First-principles data

CaCo2O4 in Pmmn, #59 by r2SCAN+U → unit-cell volume (Z = 4) 299.3 Å³
Pd2Si in P63/mmc by DFT (PBEsol) → unit cell volume 83.16 Å³, number of formula units Z 2, volume per atom 13.86 Å³